Calculated properties

PBEsol gives YNi2P2 [I4/mmm, tetragonal] a second-order elastic constant C33 of 267.3 GPa, a second-order elastic constant C44 of 115.5 GPa, a Voigt-Reuss-Hill Poisson ratio ν_VRH of 0.258, a longitudinal sound velocity vl (polycrystalline) of 6.627 km s⁻¹, a transverse sound velocity vt of the polycrystalline aggregate of 3.786 km s⁻¹ and a Debye temperature from elastic constants of 524.1 K.
r2SCAN predicts that MoO2Br2 [Cc] has an optical dielectric constant of 5.13.